DFT results

compound & symmetry & theory & result & experimental value \\
\hline
Ni$_{2}$MoO$_{6}$ & P$\bar{3}$1m & r2SCAN+U & site magnetic moment (max.) 1.20 Bohr magnetons; magnetic polarization J 0.27 T; absolute value of the spin polarization at E$_{F}$ 100 %; energy of the lowest non-ferromagnetic order relative to the ferromagnetic state 13 meV per magnetic atom & - \\
ZnTe, doped with 10^17.1 cm⁻³ As, grown at 700 °C with anion share 0.5 & - & VASP (PBEsol with hybrid band edges) & log10 of the free hole concentration p in cm⁻³ 17.05; log10 of the compensating charge density in e/cm³ 12.54; dopant supersaturation -0.520 eV & - \\
CaEuAs$_{2}$ & P6$_{3}$/mmc & r2SCAN+U & valence energy difference E(3+) − E(2+) 0.61 eV per ion; divalent-to-trivalent volume collapse 5.1 % & - \\
ordered Mg$_{0.5}$Zn$_{0.5}$Se & P$\bar{4}$m2 & GGA-PBEsol & K$_{0}$ 56 GPa & - \\
LiZnGa & Pnma & r2SCAN meta-GGA & width of the photon-energy interval showing hyperbolic behaviour 0.00 eV; chroma in the L*a*b* color space 6; L* 82; CIELAB a* 0.00; CIELAB b* -6; smallest principal plasma frequency ħω_p 4.94 eV & - \\
defect chalcopyrite HgIn$_{2}$Te$_{4}$ & - & r2SCAN's bands fitted to HSE06's (with spin-orbit coupling) & band gap used in the calculation (HSE06 with spin-orbit coupling) 1.03 eV & - \\
LiNiRuO$_{4}$ & Imma & r2SCAN+U & site magnetic moment (max.) 1.55 Bohr magnetons; magnetic polarization J 0.16 T; absolute value of the spin polarization at E$_{F}$ 100 %; energy of the lowest non-ferromagnetic order relative to the ferromagnetic state -116.1 meV per magnetic atom & - \\
Hf2AuSb3 & P-4m2 & GGA-PBEsol & intrinsic coherence length ξ$_{0}$ 551 nm; λ × mean-squared phonon energy 76 meV²; spread of SC gap Δ(k) over the FS 51 %; clean-limit London penetration depth 56 nm; Allen–Dynes logarithmic average frequency 10.0 meV & - \\
PbFCl-type SrFCl & - & GGA-PBEsol & lattice constant a 4.085 Å; cell parameter along the c axis 6.909 Å; density ρ 4.093 g/cm3; nearest-neighbor distance averaged over all atoms 2.666 Å & a = 4.126 Å (PbFCl type) \\
Ag2HgAs2 & Cmcm & r2SCAN+rVV10 & volume per atom 24.8 A^3/atom & - \\
LiSrSF & P4/nmm & r2SCAN meta-GGA & shear modulus μ 35 GPa; E 86 GPa & - \\
PN$_{2}$H (phospham) & R3 & r2SCAN+rVV10 & heat of formation -0.50 eV atom⁻¹ & - \\